| Crystal | Space group | Method | Elastic stiffness C45 [GPa] | Elastic stiffness C46 [GPa] | Elastic stiffness C56 [GPa] |
|---|---|---|---|---|---|
| C$_{14}$H$_{6}$Dy$_{2}$K$_{2}$O$_{18}$ | No. 2 | r2SCAN+rVV10 | -1.3 | 6.5 | 3.1 |